Simulation summary

DFT (r2SCAN) gives SrLa2Pt9 (R-3m) an energy of formation of -0.93 eV per atom.

r2SCAN with HSE06 band edges gives Al on the Mg site (Al_Mg) in monoclinic Mg2NbN3 (magnesium niobium nitride) (C2/c, monoclinic) (growth conditions giving the lowest defect formation energy) (remark: further charges may be stable) a formation energy with Fermi level at valence band top (charge +1) of -0.92 eV and a formation energy with Fermi level at valence band top (charge 0) of 1.37 eV.

DFT (r2SCAN) gives tetragonal Mn2PdCuN (manganese palladium copper nitride) (P4/mmm, tetragonal) a quadrupole coupling size (Cu) of 14.0 MHz, a highest NQR line (Cu) of 7.01 MHz, a field gradient Vzz (N) of 2.74 ×10²¹ V/m², a field gradient's asymmetry (N) of 0.00, a quadrupole coupling size (N) of 1.36 MHz and a highest NQR line (N) of 1.02 MHz.

DFT-PBEsol gives tetragonal BaAg2PbSi (barium silver lead silicide) (I4mm, tetragonal) a volume of 24.3 Å³ per atom.

DFT (r2SCAN) gives monoclinic ZrTi2Ni3PdAs4 (Pm, monoclinic) a mean Bader charge (Zr) of 1.66 e, a mean Bader charge (Ti) of 1.44 e, a mean Bader charge (Ni) of -0.17 e, a mean Bader charge (Pd) of -0.58 e and a mean Bader charge (As) of -0.86 e.

r2SCAN+SOC predicts that hexagonal TmIr3B2 (thulium iridium boride) (P6/mmm, hexagonal) (remark: The undoped crystal's own electrons and holes change the coefficient by 10 μV/K or more up to 10²¹ per cm³ at 300 K, up to 10²¹ at 600 K and up to 10²¹ at 900 K, and the second set's often at heavier doping and lower temperature too. Those values, of which some even have their sign reversed, hang on the overlap, and on giving electrons and holes the same relaxation time. r2SCAN can close a real gap. In the DFT code and without spin-orbit coupling, HSE06 gives these bands no gap) has a undoped Seebeck coefficient (300 K) of -11 μV/K, a undoped Seebeck coefficient (600 K) of -21 μV/K and a undoped Seebeck coefficient (900 K) of -29 μV/K.

r2SCAN+U+rVV10 predicts that Mn2I5Br (Pm) has a volume of 34.5 Å³ per atom.

DFT (r2SCAN) gives rhombohedral Cd6ZnS3Te4 (R3m, rhombohedral) a density of 5.344 g/cm³, a mean distance to the nearest neighbour of 2.629 Å, a lattice constant a of 4.384 Å, a lattice constant c of 75.41 Å and a mean distance from the Zn site to its 4 nearest neighbours of 2.661 Å.

DFT (r2SCAN) gives monoclinic Y2WCrSi2C (Cm, monoclinic) a nearest neighbours (Cr–C) of 1.90 Å, a nearest neighbours (W–C) of 2.01 Å, a nearest neighbours (Cr–Si) of 2.46 Å, a nearest neighbours (Si–Si) of 2.49 Å and a nearest neighbours (Y–C) of 2.57 Å.

SOGGA11 gives CH4N2Se (P4/nmm) (at 2 GPa) a calculated band gap of 4.17 eV.

r2SCAN+rVV10 predicts that tetragonal La5CTe4 (I4, tetragonal) has a permittivity at 633 nm (ε1) of 6.0 and a permittivity at 633 nm (ε2) of 4.2.

DFT-PBEsol gives tetragonal Nb2Mo2VCr3C4 (I4mm, tetragonal) a longitudinal speed of sound in a polycrystal of 8.009 km/s, a transverse speed of sound in a polycrystal of 4.584 km/s and an elastic Debye temperature of 678.9 K.

r2SCAN+U gives tetragonal Mg6NiCrO8 (magnesium nickel chromium oxide) (P4/mmm, tetragonal) an electron mass (in the ab plane) of 1.1 m_e.

r2SCAN+U gives Pb2CoWO6 (C2/m) a bulk modulus of 149 GPa.

HSE06+SOC gives holes in monoclinic AgSn2As3 (silver tin arsenide) (Cc, monoclinic) a Seebeck coefficient at 600 K (doping 1e+18 per cm³) of -18 μV/K, a Seebeck coefficient at 600 K (doping 1e+19 per cm³) of 97 μV/K, a Seebeck coefficient at 600 K (doping 1e+20 per cm³) of 123 μV/K and a Seebeck coefficient at 600 K (doping 1e+21 per cm³) of 48 μV/K.

DFT (r2SCAN) gives Ca2Rh4AuSb3 (P-4m2) a mean Bader basin volume (Ca) of 14.1 Å³, a mean Bader basin volume (Rh) of 21.6 Å³, a mean Bader basin volume (Au) of 22.1 Å³ and a mean Bader basin volume (Sb) of 23.2 Å³.

r2SCAN+rVV10 gives triclinic C8H8CuF6N4Sb (P-1, triclinic) an energy above hull of 233 meV/atom, a cohesive energy of 4.65 eV/atom, a density of 2.45 g/cm³ and a formation energy with spin-orbit coupling of -0.654 eV/atom.

r2SCAN+rVV10 predicts that alpha-SrSiO3 (C2/c) has an energy of formation of -3.31 eV per atom. In experiments on SrSiO3 (C2/c), the formation enthalpy is -1633.9 kJ/mol (298 K).

r2SCAN+U+rVV10 gives orthorhombic MnPa6Cl15 (manganese protactinium chloride) (Fmm2, orthorhombic) a net moment of 0.09 μB per atom.

r2SCAN+rVV10 predicts that cubic La3GaO (lanthanum gallium oxide) (Pm-3m, cubic) has a unscreened plasma energy of free electrons of 4.02 eV, a lowest plasmon of 8.39 eV, a plasmonic quality −ε1/ε2 at 633 nm of 0.50, a sunlight absorbed by an opaque piece of 39 %, a daylight through a 10 nm film of 26 % and a mean interband ε2 from 800 to 2500 nm of 29.

rVV10 predicts that cubic xenon (Xe) (Fm-3m, cubic) has a volume of 54.4 Å³ per atom.

DFT-PBEsol gives the (0001) surface plane of hexagonal PtCu3 intermetallic (P6_3/mmc, hexagonal) (4.2-Å-thick slab) a surface energy of 1.72 J/m².

hybrid DFT (HSE06) predicts that trigonal Li3SmBi2 intermetallic (P-3m1, trigonal) has a undoped Seebeck coefficient (300 K) of -2 μV/K, a undoped Seebeck coefficient (600 K) of -3 μV/K and a undoped Seebeck coefficient (900 K) of -5 μV/K.

DFT (r2SCAN) predicts that Lu6IrTeSe (P-62c) has a density of states within about 0.4 eV of the Fermi level of 0.793 states/eV per atom.